1. Cd<sub>2</sub>SiMoO<sub>7</sub> in Cm: MACE-MPA-0 (machine-learned potential) volume of the unit cell (22 atoms) 316.4 Å³